Calculated properties

r2SCAN meta-GGA predicts that BaYPd₂P₂ [P3̄m1] has a unit cell volume (Z = 1) of 128.9 Å³.

rev-vdW-DF2 gives hcp Tm a cell volume of 58.48 Å³ and a number of atoms in the cell of 2.